When monoclinic In14Sn5S26 [No. 8] is calculated with r2SCAN, the E_above_hull is 25 meV atom⁻¹, the cohesive energy Ec is 3.50 eV per atom, the density is 4.89 g/cm^3 and the formation energy per atom including spin-orbit coupling is -0.676 eV per atom. In experiments on In14Sn5S26 (monoclinic, high-temperature form), the density is 5.03 g/cm³ (single crystal, calculated from X-ray cell).
We ran r2SCAN on sulvanite copper niobium sulfide [No. 215] and found that its E_above_hull is 0.0 meV atom⁻¹, its cohesive energy Ec is 4.46 eV per atom and its density is 4.14 g/cm^3.
We ran r2SCAN on tetragonal SrBeAsF [No. 129] and found that its E_above_hull is 0.0 meV atom⁻¹, its cohesive energy Ec is 4.43 eV per atom and its density is 4.56 g/cm^3.
We ran r²SCAN+U+rVV10 on trigonal Mn3SBr7 [No. 143] and found that its E_above_hull is 180 meV atom⁻¹ and its density is 4.45 g/cm^3.